DFT results

| Crystal | Symmetry | Functional | Remark | Net moment [μB/formula unit] |
|---|---|---|---|---|
| tetragonal BeHgSi2P4 | I-4, No. 82 | r²SCANh | - | 0.00 |
| ZrVP | Pnma | r²SCAN | - | 0.00 |
| orthorhombic MnRuAs4 | P21212, No. 18 | r²SCAN | - | 0.00 |
| TiP2O7 | R-3 | r²SCAN+rVV10 | - | 0.00 |
| tetragonal Sc2CoGa | P4/mmm, No. 123 | HSE06 | other calculations of this phase find no net moment | 1.10 |
| tetragonal VMoMn | I4mm, No. 107 | r²SCAN | - | 0.00 |
| hexagonal Hf6GaSb2 | P-62m, No. 189 | PBEsol | - | 0.00 |
| rhombohedral Nb3Cr | R-3m, No. 166 | r²SCAN | - | 0.00 |
| orthorhombic YbNi4Ga | Cmmm, No. 65 | r²SCAN | - | 0.00 |
| half-Heusler LiCdP | - | PBEsol | - | 0.00 |
| hexagonal MoVSe4 | P-6m2, No. 187 | vdW-DF-cx | - | 0.78 |
| CaLaCrTiO6 | Pc | r²SCAN | - | 0.00 |
| orthorhombic LaRhBi | Pnma, No. 62 | r²SCAN | - | 0.00 |
| Ni2ZrO4 | P21/c | r²SCAN+U | - | 0.00 |
| rhombohedral Pb3Ir2S3 | R-3, No. 148 | r²SCAN+rVV10 | - | 0.00 |
| orthorhombic Mn4Hf2Si3Ge | Pma2, No. 28 | PBE | another spin order may be lower | 3.97 |
| CoFe3In3HfO12 | P63mc | r²SCAN+U | the magnetic order is undecided | 0.00 |
| hexagonal Li2Ti3Si3C | P63/mcm, No. 193 | r²SCAN | - | 0.00 |
| monoclinic BaSr2Co3O6 | C2, No. 5 | LDA | another spin order may be lower | 8.87 |
| SiO2 | Pn-3m | r²SCAN | - | 0.00 |
| bismoclite (BiOCl) | P4/nmm | HSE06 | - | 0.00 |
| monoclinic BaCuTeF | P21/m, No. 11 | r²SCAN | - | 0.00 |
| tetragonal InAlTe2 | I4/mcm, No. 140 | r²SCAN+rVV10 | - | 0.00 |
| trigonal In12SnSi11Se36 | P3m1, No. 156 | HSE06+D3 | - | 0.00 |
| cubic Y3MgH4 | P-43m, No. 215 | r²SCAN | - | 0.00 |
| trigonal KLu2AuO4 | P-3m1, No. 164 | r²SCAN | - | 0.00 |
| orthorhombic ZrSnTe4 | Cmc21, No. 36 | HSE06+D3 | - | 0.00 |
| tetragonal FrLiMgI4 | P4/nbm, No. 125 | r²SCAN | - | 0.00 |
| trigonal tellurium dioxide (TeO2) | P3221, No. 154 | r²SCAN | - | 0.00 |
| rhombohedral Rb3TiCl6 | R-3, No. 148 | HISS | another spin order may be lower | 1.0 |
| cubic TiRuAl2 | Fm-3m, No. 225 | LDA | - | 0.00 |
| Co5Fe4S8 | F-43m | PBE | - | 0.00 |